According to DFT-r2SCAN, monoclinic KCu3Te2 [C2/m] has a unit-cell volume (Z = 4) of 561.1 Å³ and a volume per atom of 23.38 Å³. According to r2SCAN+rVV10, triclinic Ca2MoSe3 [P-1] has a unit-cell volume (36 atoms) of 879.8 Å³.